Crystal	Space group	Case	Method	Surface energy γ [J/m2]
Mg2YSi2 (102) surface	P4/mmm	-	DFT-r2SCAN	1.13
ordered FeSe0.5Te0.5 (11-20) surface	P-6m2	6.0 Å thick film	SevenNet-l3i5 (machine-learned potential)	0.84
TlPd3H (221) surface	Pm-3m	-	DFT-r2SCAN	1.15
OsLa2Li (110) surface	Fm-3m	-	r²SCAN+rVV10	0.94